ordered In₀.₅Ga₀.₅Se (R3m), nanosheet, 4 layers by PET-MAD-S 1.6 (machine-learned potential) (remark: doubtful: it includes the strain energy of another functional's geometry) => energy of cleavage 0.07 J m⁻²